First-principles data

[r2SCAN meta-GGA] trigonal CrIrO6Sr in P312, no. 149: magnitude of the Cr quadrupole coupling constant = 13.4 MHz, highest-frequency Cr NQR line = 6.87 MHz, principal EFG component V_zz at the O site = 5.98 ×10²¹ V/m², O-site field-gradient asymmetry parameter = 0.55, magnitude of the O quadrupole coupling constant = 3.70 MHz, highest-frequency O NQR line = 1.06 MHz
[r2SCAN meta-GGA] rhombohedral Ni3Pd3Se8 in R-3m, no. 166: V/N = 19.2 A^3/atom
[r2SCAN meta-GGA] triclinic Ni13Pd2 in P-1, no. 2: site-resolved magnetic moment (Pd) = 0.21 μ_B
[r2SCAN+rVV10] La4As3Te in Pmmm: reflectance (λ = 450 nm) = 32 %, reflectance (λ = 550 nm) = 32 %, reflectance (λ = 633 nm) = 32 %, reflectance (λ = 650 nm) = 32 %
[r2SCAN meta-GGA] La2MgPt3P4 in P-4m2: D(E_F) = 0.29 per eV per atom
[r2SCAN+rVV10] triclinic C7H11O15S2Sc3 in P-1, no. 2: E above hull = 108 meV per atom, cohesive energy E_c = 5.14 eV per atom, theoretical density = 2.28 g/cm³
[r2SCAN+rVV10] Fm-3m Au(111) on P4/nmm Ta2Se(001), fit 2: work of separation per unit area = 0.812 J/m^2, minimum atom–atom distance between film and substrate = 2.84 Å, ΔΦ (film relative to the substrate) = 1.51 eV
[r2SCAN meta-GGA] monoclinic H7Na3Si in C2/m, no. 12: calculated E_g = 2.97 eV
[r2SCAN meta-GGA] triclinic potassium gadolinium double molybdate: phonon cutoff frequency = 978 cm^-1, mean phonon frequency = 360 cm^-1, Debye temp. (from avg. phonon frequency) = 691 K, max. phononic bandgap width = 218 cm^-1, ZPE = 66.9 meV per atom, isochoric specific heat capacity (298 K) = 0.441 J g⁻¹ K⁻¹
[r2SCAN meta-GGA] tetragonal MgNi6V in P4/mmm, no. 123: hyperbolic bandwidth = 0.00 eV, interband ε_2 averaged over 800–2500 nm = 60
[r2SCAN+rVV10] monoclinic AsGeSe2Th4 in P2/m, no. 10: CIE L* = 59, color coordinate a* = 2, b* = -1, metric chroma C*_ab = 3
[r2SCAN+rVV10] KSbSiS4 in P21/c: average QTAIM atomic volume of K = 21.8 Å^3, average QTAIM atomic volume of Sb = 21.9 Å^3, average QTAIM atomic volume of Si = 5.6 Å^3, average QTAIM atomic volume of S = 32.3 Å^3